Computed values

When the potassium manganese tungsten oxide KMnW2O8 (C2/m) is calculated with r2SCAN + SOC, the magnetic anisotropy constant is 1.32 MJ/m³ and the magnetic anisotropy energy is 1.6 meV per magnetic atom.

When Fe3TiO6 (P1) is calculated with r2SCAN + SOC, the magnetic anisotropy constant is 0.97 MJ/m³, the magnetic anisotropy energy is 0.21 meV per magnetic atom, the magnetic anisotropy field is 5.4 T, the magnetic hardness parameter is 2.45, the bound on the energy product is 40 kJ/m³ and the spin magnetisation is 0.45 T.